DFT results

SrMgSbCl [#129] by r2SCAN+rVV10 → unit cell volume (8 atoms) 221.7 Å³
berndtite (stannic sulfide) [#164] by PET-MAD-S 1.6+D3(BJ) (machine-learned potential) → cell volume (3 atoms) 68.66 Å³
Ni2GeTe [#156] by r²SCAN → unit cell volume 139.0 Å³, number of atoms in the cell 8, volume per atom 17.37 Å³
AsSI [C2/m] by rVV10 → unit cell volume 341.9 Å³, number of formula units Z 4